Computed values

GGA-PBE run on orthorhombic CrCoP in #31 finished: total spin moment = 0.00 μB/formula unit
r²SCAN run on cubic Na6Li16Au7 in #225 finished: total magnetic moment = 0.00 μB per formula unit
r²SCAN run on orthorhombic CuSbSe in #62 finished: magnetic moment = 0.00 μB per formula unit
r²SCAN run on monoclinic SrNdCrRuO6 in #4 (remark: 4f moments left out) finished: net magnetisation = 0.00 μB per formula unit
r2SCAN+U run on triclinic Sr2Co(SeO3)3 in #2 finished: net moment = 0.00 μB/formula unit
r²SCAN run on hexagonal NdGaO3 in #185 (remark: 4f moments left out) finished: net moment per formula unit = 0.00 μB
r²SCAN run on AcCo2P2 in I4/mmm (remark: the magnetic order is undecided) finished: net moment per formula unit = 0.00 μB
HSE run on monoclinic BaGa2O4 in #8 finished: total magnetic moment per formula unit = 0.00 μB
r²SCAN run on monoclinic GdI4 in #12 finished: net magnetic moment = 0.00 μB/formula unit
r2SCAN+rVV10 run on orthorhombic BaSi2O2N2 in #60 finished: total magnetic moment per formula unit = 0.00 μB
r²SCAN run on hexagonal LaIr3Ga2 in #191 finished: magnetic moment = 0.00 μB/formula unit
r2SCAN+U run on tetragonal MnMoO4 in #88 finished: net moment per formula unit = 0.00 μB
r²SCAN run on tetragonal YTh2H6 in #139 finished: total magnetization per formula unit = 0.00 μ_B
r²SCAN run on triclinic KLi2PbF8 in #2 finished: net magnetic moment = 1.00 μB/formula unit
DFT-LDA run on monoclinic Cr2Cl5 in #15 (remark: another spin order may be lower) finished: magnetic moment per formula unit = 7.0 μB
r²SCAN run on Rh3Pt2Ni in C2/m (remark: another spin order may be lower) finished: net magnetisation = 3.28 μB per formula unit
r2SCAN+SOC run on tetragonal Hf2CrNi in #123 finished: total magnetization per formula unit = 1.52 μ_B
WC run on orthorhombic Fe2PtNi in #47 finished: net moment = 6.34 μB/formula unit
GGA-PBE run on tetragonal Ti2RhH2 in #139 finished: magnetic moment per formula unit = 0.00 μB
DFT-LDA run on hexagonal Ru7Co in #187 (remark: other calculations of this phase find no net moment) finished: magnetic moment per formula unit = 0.94 μB
r2SCAN+rVV10 run on hexagonal Pu3Br3Cl5 in #189 finished: total magnetic moment per formula unit = 0.00 μB
r2SCAN+rVV10 run on triclinic Cu6Zn3As4S12 in #1 finished: total spin moment = 0.00 μB per formula unit
r2SCAN+rVV10 run on triclinic C24H24FeN6O2Se2 in #2 finished: net moment = 4.00 μB/formula unit
PBEsol+SOC run on tetragonal GdTe2 in #129 (remark: other calculations of this phase find no net moment) finished: total magnetization per formula unit = 6.86 μ_B
HSE run on Rh2O3(II)-type Fe2O3 finished: total magnetic moment = 0.00 μB/formula unit
rev-vdW-DF2 run on trigonal H2CoO2 in #164 (remark: other calculations of this phase find no net moment) finished: total spin moment = 3.0 μB/formula unit
HSE run on tetragonal BeCdGe2As4 in #82 finished: net moment = 0.00 μB/formula unit
GGA-PBEsol run on Cs3AuSe2 in R-3c finished: total magnetization per formula unit = 0.00 μ_B
r²SCAN run on Nb2OF4 in Im-3m (remark: the magnetic order is undecided) finished: magnetic moment = 0.49 μB/formula unit
r²SCAN run on monoclinic LaBiWO6 in #7 finished: magnetic moment per formula unit = 0.00 μB
r²SCAN run on orthorhombic Y4Te3 in #65 finished: magnetic moment = 0.00 μB/formula unit
r2SCAN+rVV10 run on hexagonal SrPd2Zn3 in #191 finished: magnetic moment per formula unit = 0.00 μB